First-principles data

formula & symmetry & system & method & remark & result & experimental value \\
\hline
WFeNiIr & I-4m2 & - & DFT (r2SCAN) & - & R(450 nm) 57 %; R(550 nm) 59 %; R(633 nm) 61 %; R(650 nm) 61 % & - \\
HgTe2Zn & Pmn2_1 & - & r²SCAN+rVV10 and r²SCAN & - & C11 70.7 GPa; C12 39.2 GPa; C13 28.4 GPa; C22 73.8 GPa; C23 27.9 GPa; C33 86.6 GPa & - \\
ErKP2S7 & P2_1/c & - & DFT (r2SCAN) & - & main component V_zz of the EFG tensor at K -0.49 ×10²¹ V/m²; (V_xx − V_yy)/V_zz at the K site 0.65; K quadrupolar coupling magnitude 0.708 MHz; K NQR frequency ν_NQR (highest line) 0.378 MHz & - \\
orthorhombic Dy2O5Ti & - & - & DFT (r2SCAN) & - & energy spacing of the two uppermost valence bands 0.00 eV & - \\
La2RuAuC & P4/mmm & - & DFT (r2SCAN) & - & La 5d orbital occupancy per atom 2.0; centroid of the occupied La 5d PDOS (E_F = 0) -2.43 eV; La 4f orbital occupancy per atom 0.2; centroid of the occupied La 4f PDOS (E_F = 0) -1.97 eV; Ru 4d orbital occupancy per atom 7.1; centroid of the occupied Ru 4d PDOS (E_F = 0) -2.14 eV & - \\
Ge4PdPt2 & C2/m & - & DFT (r2SCAN) & - & C_abs/V of a small sphere in water (400–700 nm) 15 μm²/μm³; C_abs/V of a small sphere in water (700–1350 nm) 4.3 μm²/μm³ & - \\
BaTiO3 & Amm2 & (100) surface, ending in TiO2 over BaO, from the bulk band edges & DFT (r2SCAN) & - & surface electron affinity (EA) 4.07 eV & BaTiO3 (P4mm): surface electron affinity = 3.82 eV \\
Mn2O6SnZn & R3 & - & hybrid DFT (HSE06) & - & calculated bandgap energy 1.52 eV & - \\
CoF4Mg & I-42m & - & r²SCAN+U & - & in-plane (ab) hole effective mass 17 m₀ & - \\
Rb4S4Sn & P-43n & - & r²SCAN+rVV10 & - & average Bader charge of Rb 0.81 e; average Bader charge of Sn 1.54 e; average Bader charge of S -1.20 e & - \\
GaLa2Rh & P4/mmm & - & PET-OMat-S (machine-learned potential) & - & E_f -0.58 eV atom⁻¹ & - \\
TiSnO4 & Cmmm & - & DFT (r2SCAN) & has imaginary modes; without LO-TO splitting & ω_max(Γ) 785 cm⁻¹ & - \\
C3Cr2Y2 & C2/m & - & DFT (r2SCAN) & - & net spin moment 0.00 Bohr magnetons per atom & - \\
Al4CaRhSi2 & P4/mmm & - & SG4 & - & calculated bandgap energy 0.00 eV & - \\
BCuSe2 & Pna2_1 & As replacing Se, site 4a: 0.11 0.14 0.61 & r²SCAN with HSE06 band edges & - & (0/-) charge transition level above the VBM 0.15 eV; (0/-) charge transition level below the CBM 2.45 eV & - \\
Cl3CuFRb2 & Amm2 & - & r²SCAN+rVV10 & - & net spin moment 0.00 Bohr magnetons per atom & - \\
CoGeLa3 & P2_1/m & - & DFT (r2SCAN) & - & Re ε_r at 633 nm wavelength 4.9; optical dielectric constant (imaginary part, 633 nm) 21 & - \\
ZrRh2Zn & P4/mmm & - & DFT (r2SCAN) & - & average Bader charge of Zr 1.69 e; average Bader charge of Rh -0.94 e; average Bader charge of Zn 0.20 e & - \\
CsRb2CdH5 & I4/mcm & Rb on Cd's site & r²SCAN with HSE06 band edges & - & (3+/+) charge transition level above the VBM 1.15 eV; (3+/+) charge transition level below the CBM 2.63 eV & - \\
HfZrO4 & P-1 & Hf vacancy & r²SCAN with HSE06 band edges & further charges may be stable & number of unpaired electrons per defect of charge 0 0.00; number of unpaired electrons per defect of charge -3 1; number of unpaired electrons per defect of charge -4 0.00 & - \\
AlF6Ru & R-3 & - & DFT (r2SCAN) & - & average Bader charge of Al 2.65 e; average Bader charge of Ru 1.90 e; average Bader charge of F -0.76 e & - \\
C14 TaCo2 & P63/mmc & (10-11) surface, ending in Ta over TaCo & DFT (r2SCAN) & - & electron work function 4.25 eV & - \\
C12H12FNO3 & P-1 & - & r²SCAN+rVV10 shifted to the HSE06 gap & - & RI at 589 nm (vibration direction 33° from b) 1.52; refractive index at 589 nm in a direction 33° from the a axis 1.86; refractive index at 589 nm in a direction 57° from the a axis 2.27 & - \\
Chevrel-phase EuMo6Se8 & - & - & DFT (r2SCAN) & - & volume 21.4 A^3/atom & - \\